Computed values

CmZr₂F₁₂ (C2/m, monoclinic)
functional: r2SCAN
energy above the convex hull: 15 meV atom⁻¹
E_coh per atom: 5.54 eV atom⁻¹
DOS at the Fermi level: 0.35 per eV per atom
γ_bare: 0.99 ×10⁻⁴ k_B/K per atom
D_calc: 5.50 g cm⁻³
total moment μ_tot: 6 μB per formula unit

SrTa₂F₁₁ (Ibam, orthorhombic)
functional: r2SCAN
energy above the convex hull: 59 meV atom⁻¹
E_coh per atom: 5.55 eV atom⁻¹
DOS at the Fermi level: 0.06 per eV per atom
γ_bare: 2.1 mJ/(mol K²)
D_calc: 5.09 g cm⁻³
E_form (SOC): -3.589 eV atom⁻¹

Ca2Al2Se5 (P-3m1)
functional: r2SCAN+rVV10
heat capacity at 50 K and constant volume: 63.9 J/(mol K)
heat capacity at 100 K and constant volume: 134.1 J/(mol K)
heat capacity at 200 K and constant volume: 189.9 J/(mol K)
heat capacity at 298 K and constant volume: 207.0 J/(mol K)
heat capacity at 600 K and constant volume: 219.6 J/(mol K)
heat capacity at 1000 K and constant volume: 223.2 J/(mol K)

MgRuSi₄ (I4/mcm, tetragonal)
functional: r2SCAN
energy above the convex hull: 135 meV atom⁻¹
E_coh per atom: 4.64 eV atom⁻¹
DOS at the Fermi level: 0.13 per eV per atom
γ_bare: 1.86 mJ/(mol K²)
D_calc: 4.24 g cm⁻³

SrAgScSe₃ (P2₁/m, monoclinic)
functional: r2SCAN
heat capacity at 50 K and constant volume: 60.6 J/(mol K)
heat capacity at 100 K and constant volume: 111.0 J/(mol K)
heat capacity at 200 K and constant volume: 138.0 J/(mol K)
heat capacity at 298 K and constant volume: 144.0 J/(mol K)
heat capacity at 600 K and constant volume: 148.2 J/(mol K)
heat capacity at 1000 K and constant volume: 149.4 J/(mol K)

Ti₂Ni₂PtCuAl₂ (P4̄m2, tetragonal)
functional: r2SCAN
energy above the convex hull: 44 meV atom⁻¹
E_coh per atom: 5.09 eV atom⁻¹
DOS at the Fermi level: 0.57 per eV per atom
γ_bare: 10.72 mJ/(mol K²)
D_calc: 8.13 g cm⁻³
E_form (SOC): -0.656 eV atom⁻¹

amorphous Ta54Zr46 oxide
functional: r2SCAN+rVV10
remark: a learned potential made the glass
lattice vibrational entropy at 300 K: 2.33 k_B per atom
zero point energy EZP: 70.6 meV atom⁻¹

LiCaRuGa3 (R3m), -1.5% biaxial strain in the (0001) plane
functional: PBEsol+DMFT
electronic specific heat coefficient Cel/T: 12.006 mJ/(mol K²)